Computed values

Within PBEsol, MnP-type VS is found to have a unit cell volume (Z = 4) of 103.9 Å³.